Sc3Ru2Pt (P4/mmm), (110) surface, 9.1 Å film; DFT (PBEsol); DOS near EF (about ±0.2 eV) 0.805 states/eV per atom
TbCuAs2 (P4/nmm), -0.75% biaxial strain in the (001) plane; r2SCAN meta-GGA; DOS near EF (about ±0.2 eV) 1.222 states/eV per atom; electron spin polarization in an energy window around EF -82.26 %; largest atomic spin magnetic moment 5.993 μB; strain-induced change in total energy 1.259 meV atom⁻¹; avg. in-plane stress (+ = tension) -1.415 GPa
tetragonal Ti4WCo3 (110) surface (P4/mmm), 4.3 Å film; DFT (PBEsol); DOS near EF (about ±0.2 eV) 0.982 states/eV per atom
tetragonal Ta2Ni (I4/mmm); DFT (PBEsol); DOS near EF (about ±0.2 eV) 0.946 states/eV per atom; average Fermi velocity 3.869 10⁵ m/s; stiffness matrix element C11 268.9 GPa; stiffness matrix element C12 183.1 GPa; stiffness matrix element C13 186.4 GPa; stiffness matrix element C33 313.5 GPa
cubic Au6MgAl (Fm-3m); HISS+SOC; DOS near EF (about ±0.2 eV) 0.247 states/eV per atom
NbTaW2Si2 (Fmm2), on the lattice of HfTaW2Si2; AM05; DOS near EF (about ±0.2 eV) 0.781 states/eV per atom
tetragonal SrYSn4 (I-4m2); OFR2; DOS near EF (about ±0.2 eV) 0.426 states/eV per atom
monoclinic W2S3 (P21/m), +1% biaxial strain in the (001) plane; rSCAN; DOS near EF (about ±0.2 eV) 0.288 states/eV per atom
tetragonal BaAuZn2Sn (I4mm); WC; DOS near EF (about ±0.2 eV) 0.405 states/eV per atom
BaSm2O3 (P-3m1); DFT-LDA; DOS near EF (about ±0.2 eV) 3.370 states/eV per atom; electron spin polarization in an energy window around EF 95.73 %; largest atomic spin magnetic moment 5.520 μB
monoclinic HfNbTi2C4 (010) surface (Cm), 7.8 Å film; DFT (PBEsol); DOS near EF (about ±0.2 eV) 0.324 states/eV per atom
cubic SrMoS3 (Pm-3m), at 6 GPa; r2SCAN+SOC; DOS near EF (about ±0.2 eV) 0.460 states/eV per atom